Al6PAs3Sb2 (space group #25) by LDA => unit cell volume 288.3 Å³, number of atoms in the cell 12
LiAgSO4 (space group #82) by HSE06 => unit cell volume (14 atoms) 197.9 Å³, volume per atom 14.13 Å³
zinc-blende AlAs (space group F-43m) by PBE => unit cell volume (Z = 4) 188.5 Å³
ScZr3C2NHF (space group #160) by r²SCAN => unit cell volume (hexagonal axes, 27 atoms) 326.4 Å³